Computed values

Calculations on FeSb4O12 in P1 with r2SCAN+U yield a cell volume per atom of 12 Å³/atom.